Simulation summary

Crystal & Symmetry & System & Method & Remark & Result \\
\hline
beta-silver metavanadate & Cm & O_i & r²SCAN with HSE06 band edges & - & ε(0/2-) − E_v 1.82 eV; E_c − ε(0/2-) 1.03 eV \\
zincblende magnesium telluride & - & Sb_Te & HSE06 hybrid DFT & further charges may be stable & ε(3+/1+) − E_v 0.08 eV; E_c − ε(3+/1+) 3.26 eV; ε(1+/0) − E_v 0.73 eV; E_c − ε(1+/0) 2.60 eV; ε(0/1-) − E_v 1.21 eV; E_c − ε(0/1-) 2.12 eV \\